Simulation summary

- 2H-TaS2 (space group P63/mmc): r²SCAN minimum spin-wave velocity 12 km s⁻¹